Computed values

- Fe6Ni5Pd in Cmmm, No. 65: r2SCAN meta-GGA volume of the unit cell (24 atoms) 278.2 Å³, volume per atom 11.59 Å³